compound, symmetry, functional, remark, formation enthalpy [eV per atom]
tetragonal Ti₂V₂Co, "I4/mmm, #139", r2SCAN, -, -0.15
tetragonal V₄MoIr₅, "P4/mmm, #123", SCAN+rVV10, doubtful: it includes the strain energy of another functional's geometry, -0.63
monoclinic Ga₃AsTe₃, "Cm, #8", r2SCAN+rVV10, -, -0.38
orthorhombic Sr₂MnO₃, "Immm, #71", HSE06, -, -2.42
cubic TaNS, "P2₁3, #198", HSE06, -, -1.05
DyNi4Si, Cmmm, r2SCAN, -, -0.61
monoclinic Hf₃RhCo₄Ir₄, "P2/m, #10", PET-OMat-S (machine-learned potential), -, -0.54
monoclinic ordered Al₀.₂In₀.₈As₀.₄Sb₀.₆, "Cm, #8", PBEsol, -, -0.13